G0W0 from r2SCAN gives IrSbS [Pca2₁, orthorhombic] (start: r²SCAN, carriers: electrons) an electron effective mass m* from single-shot GW along the axis of smallest mass of 0.58 m_0, a me* (G0W0, heaviest direction) of 0.67 m_0, an assured G0W0 electron DOS effective mass of 0.58 m_0, a G0W0 Fermi surface complexity factor for electrons of 0.9 and an assured electron Fermi-surface complexity factor Nv*K* at the G₀W₀ level of 0.9.
HSE06 + SOC gives n-type conduction in carbon (C) [R-3m, rhombohedral] a Seebeck coefficient S at T = 300 K and doping concentration 1e+18 cm⁻³ of -6 uV/K, a Seebeck coefficient S at T = 300 K and doping concentration 1e+19 cm⁻³ of -17 uV/K and a Seebeck coefficient S at T = 300 K and doping concentration 1e+20 cm⁻³ of -47 uV/K.
DFT (r2SCAN) gives intermetallic SrMg₂Sn₂ [I4/mmm, tetragonal] (+2.4% uniaxial strain along [110], other dimensions held) an average nearest-neighbor distance ⟨dNN⟩ of 3.061 Å, a shortest Sr nearest-neighbour distance of 3.670 Å and a distance from strontium to the furthest atom in its first coordination sphere of 3.925 Å.
DFT (r2SCAN) predicts that intermetallic La₂NiIr₃Sn₄ [P-4m2, tetragonal] has a La-site Vzz of 7.01 ×10²¹ V/m², an electric field gradient asymmetry η at the lanthanum nucleus of 0.39, a La NQCC (absolute value) of 34.9 MHz, a highest NQR transition frequency for La of 7.37 MHz, a Ni-site Vzz of -5.21 ×10²¹ V/m² and an electric field gradient asymmetry η at the nickel nucleus of 0.00.